Computed values

- Pm-3m HfRu(100) on C2/m Al2O3(100): r2SCAN+rVV10 (remark: this method failed a lab check: work of separation) work of separation 1.25 J/m²
- TiWSi4 [C2/m]: r2SCAN volume 14.2 Å³/atom
- HoAgSn [P6_3mc]: HSE06 a-axis electrical conductivity per relaxation time σ/τ of the undoped material at 300 K 110 ×10¹⁸ per Ω m s, a-axis electrical conductivity per relaxation time σ/τ of the undoped material at 600 K 110 ×10¹⁸ per Ω m s, a-axis electrical conductivity per relaxation time σ/τ of the undoped material at 900 K 110 ×10¹⁸ per Ω m s, relaxation-time-normalized electrical conductivity of the undoped crystal parallel to the c axis at 300 K 42 ×10¹⁸ per Ω m s, relaxation-time-normalized electrical conductivity of the undoped crystal parallel to the c axis at 600 K 43 ×10¹⁸ per Ω m s, relaxation-time-normalized electrical conductivity of the undoped crystal parallel to the c axis at 900 K 45 ×10¹⁸ per Ω m s
- spurrite Ca5Si2O8(CO3), Li(Ca) defect, 4e site (0.33, 0.01, 0.13): r2SCAN with HSE06 band edges (remark: further charges may be stable) PL FWHM (300 K, electron capture, initial charge 0) 0.78 eV
- La2Bi2Ti3O12 [Fmm2]: r2SCAN second-order elastic constant C44 72.9 GPa, second-order elastic constant C55 77.2 GPa, second-order elastic constant C66 47.6 GPa
- C14H22N2Sn [Cmcm]: r2SCAN+rVV10 mean net atomic charge of N from Bader analysis -1.31 e, mean net atomic charge of H from Bader analysis 0.01 e, mean net atomic charge of Sn from Bader analysis 1.14 e, mean net atomic charge of C from Bader analysis 0.09 e
- SrHOBr [P6_3mc]: PBEsol K0 37 GPa
- Sr2GaTaO6 [I4/m], Ti(Ta) defect: r2SCAN with HSE06 band edges no. of unpaired e⁻ (charge +1) 0.00, no. of unpaired e⁻ (charge 0) 1, no. of unpaired e⁻ (charge -1) 0.00, no. of unpaired e⁻ (charge -2) 1
- LaH2Cl [R-3m], freestanding sheet, 2 ML: TASK conduction band minimum below the vacuum level 3.17 eV
- CrRuO4 [I4_1md]: r2SCAN mean-field transition temperature TMF 534 K, Curie-Weiss temperature θCW -598 K, magnon bandwidth 176 meV
- CdHg3S6Zn2 [P3m1], B incorporated on the Zn sublattice (site 2 of 2), 1 of 6 replaced: PBEsol (remark: doubtful) ΔE_sub 2.75 eV
- LiBaBi [P6_3/mmc], (11-20) slab, 5.0 Å thick film: r2SCAN conduction band minimum below the vacuum level 2.01 eV
- orthorhombic ZrGeTe4(010)/cubic indium antimonide (110) interface: r2SCAN+rVV10 with HSE06 band edges valence-band offset (ZrGeTe4 minus InSb) 0.09 eV, conduction-band offset (ZrGeTe4 minus InSb) 0.64 eV
- Cs3Ag2PuCl8 [C2/m]: r2SCAN+U Pu atomic magnetic moment μ(Pu) 4.70 Bohr magnetons
- KIrPtGe2 [I-4m2]: r2SCAN optical absorption per unit volume of a small spherical particle in water between 400 and 700 nm 15 μm²/μm³, optical absorption per unit volume of a small spherical particle in water between 700 and 1350 nm 4.6 μm²/μm³
- Fr2Hg3Po2 [C2/m]: r2SCAN+rVV10 solar absorptance at zero transmittance 68 %, visible light transmittance of a 10 nm film 48 %, spectral extent of optical hyperbolicity 0.00 eV, interband ε2 averaged over 800–2500 nm 4.8